Calculated properties

Crystal & Symmetry & Method & Result \\
\hline
Na2Au & I4/mcm & MACE-MPA-0 (machine-learned potential) & unit-cell volume (12 atoms) 312.5 Å³ \\
Tl$_{2}$PtBr$_{5}$F & I4mm & LDA & unit-cell volume (Z = 2) 465.8 Å³ \\
WCuAl$_{4}$ & I4/mmm & PBEsol & unit-cell volume 209.7 Å³; number of atoms in the cell 12; volume per atom 17.48 Å³ \\
BaLaMg$_{2}$ & P4/mmm & MS0 & unit-cell volume (Z = 1) 141.0 Å³ \\
L12 AuCu$_{3}$ & - & r2SCAN & unit-cell volume (4 atoms) 52.07 Å³ \\
Cs2DyCl5 & Pnma & r²SCAN+rVV10 & unit-cell volume 1048 Å³; number of formula units Z 4 \\
Rb$_{2}$Ni$_{3}$ZrF$_{12}$ & R$\bar{3}$m & PBE+U & unit-cell volume (hexagonal axes) 906.1 Å³; number of formula units Z 3 \\
Y$_{2}$AgV$_{9}$S$_{18}$ & C2/m & r2SCAN & unit-cell volume 1176 Å³; number of atoms in the cell 60 \\